r²SCAN predicts that Y2AgAu in P4/mmm has a nearest neighbours (Y–Ag) of 3.12 Å and a nearest neighbours (Y–Au) of 3.12 Å. HSE gives GaSe₄Ta in P2/c, #13 a theoretical band gap of 0.8 eV. r2SCAN+U predicts that Bi₂CoO₆Ti in R3, #146 has an electron mass (in the ab plane) of 2.0 m_e and an electron mass (along c) of 0.96 m_e. r²SCAN predicts that AuCY₂ in P6₃/mmc, #194 has a nearest neighbours (Y–C) of 2.52 Å and a nearest neighbours (Y–Au) of 3.02 Å. r²SCAN predicts that niobium dissolved at low concentration in HfMn₆Sn₆ in P6/mmm, #191 (remark: it replaces Mn; with a chemical potential of -0.1 eV for the replaced atom) has a heat of solution from its element of -0.23 eV. r2SCAN with HSE06 band edges predicts that the point defect N_Ga in CuAu-ordered AlGaN₂ has a zero phonon line (hole capture at charge 0) of 2.15 eV, a relaxation energy (hole capture at charge 0) of 1.27 eV, a mean phonon energy (hole capture at charge 0) of 36 meV, a lower bound on the Huang Rhys factor (hole capture at charge 0) of 35.3, a classical barrier to nonradiative capture (hole capture at charge 0) of 0.15 eV and an emission peak if radiative (hole capture at charge 0) of 0.88 eV. r2SCAN+rVV10 gives the trigonal PtSe₂ (0001)/cubic La (111) interface a work of separation of 2.28 J/m², a shortest distance across of 3.01 Å and a contact potential of 1.56 eV. r2SCAN+rVV10 predicts that Al₇CoMoRu₂ in Cm, #8 has a net magnetic moment of 0.2 μB/atom. HSE gives GaS₂Sc₃ in Immm, #71 a theoretical band gap of 0.0 eV. r²SCAN predicts that Ba₃NiZn₃ in C2/m, #12 has a states at the Fermi level per eV per atom of its element (Ba 5d) of 0.85, a states at the Fermi level per eV per atom of its element (Ni 3d) of 0.40 and a states at the Fermi level per eV per atom of its element (Zn 3d) of 0.005. r2SCAN with HSE06 band edges predicts that the point defect S_O in alpha-zinc metaphosphate (Wyckoff position 8f (0.12, 0.07, 0.66)) (remark: further charges may be stable) has a unpaired electrons (charge +3) of 1, a unpaired electrons (charge +2) of 0.00, a unpaired electrons (charge +1) of 1 and a unpaired electrons (charge 0) of 0.00. r²SCAN predicts that Fe₆MnV in Pm3̄, #200 has a plasma frequency of 3.27 eV, a rms Fermi velocity of 2.98 ×10⁵ m/s, a resistivity times mean free path of 15.8 ×10⁻¹⁶ Ω m² and a spin polarisation of current of 27 %. AM05 predicts that Cu₂GaO₄Sc in P3̄m1, #164 has a volume of 12 Å³/atom. HSE gives CdCl₂FTl in P2₁/m, #11 (remark: doubtful: it includes the strain energy of another functional's geometry) a formation energy of -1.5 eV/atom. r2SCAN+rVV10 gives Fm-3m NiSi2(111) on P21/c Ba3As14(010) a shortest distance across of 2.36 Å and an interface dipole of 0.13 eV. HISS gives Pd₈Pt₄Ti₃Zr in I4/mmm, #139 a theoretical band gap of 0.0 eV. r²SCAN predicts that MgPt₄Sr₂Zn₃ in P4̄m2, #115 has a colour CIELAB (L*) of 82, a colour CIELAB (a*) of -1, a colour CIELAB (b*) of 9 and a colour CIELAB (C*) of 9. r²SCAN gives ZnRh2Se4 in Fd-3m (at 600 K) a lattice thermal conductivity of 6.7 W/(m K), an isotopically pure lattice thermal conductivity of 6.8 W/(m K), a lattice thermal conductivity in 100 nm grains of 3.8 W/(m K), a lattice thermal diffusivity of 3.4 mm²/s, an isochoric heat capacity of 2.00 MJ/(m³ K) and a heat capacity weighted anharmonic linewidth percent of frequency of 1.6. r²SCAN gives Mg14FeZn in P-6m2 a nearest neighbours (Mg–Mg) of 3.01 Å, a nearest neighbours (Mg–Fe) of 3.03 Å and a nearest neighbours (Mg–Zn) of 3.04 Å. r²SCAN gives Ca₄Ge₃In in Pmm2, #25 a shear modulus of 34.6 GPa, a Young's modulus of 83.4 GPa, a Poisson ratio of 0.20, a density of 3.90 g/cm³, a hydrostatic bulk modulus of 46.9 GPa and a universal anisotropy index of 0.12. r2SCAN+U gives CoMg₃₀O₃₂Zn in P4/mmm, #123 an other spins edge below the valence band top of 0.02 eV and an other spins edge above the conduction band bottom of 1.05 eV. r²SCAN predicts that the B2 CoGa (110) surface in Pm3̄m, #221 has a surface energy of 1.6 J/m2. r²SCAN predicts that Al₇CuLa₂ in P4̄m2, #115 has an interband ε2 (3 eV) of 17 and an interband ε2 (5 eV) of 7.5. LMBJ gives SrSnO3 in Imma (+2% biaxial strain in the (100) plane) (remark: doubtful) a hole mass (harmonic mean over directions) of 1.711 m_e.